First-principles data

At the DFT (r2SCAN) level, Ti3N (space group R-3c) shows a plasma energy (a) of 2.4 eV and a plasma energy (c) of 3.4 eV. At the PBEsol + SOC level, SnAg3 (space group Imm2) shows a plasma energy of 7.2 eV, a root mean square Fermi speed of 1.15 ×10⁶ m/s, a coupling weighted logarithmic mean phonon energy of 9.0 meV, a coupling weighted root mean square phonon energy of 11 meV, a lambda times mean square phonon energy of 40 meV² and a phonon energy below which half of lambda lies of 9.0 meV.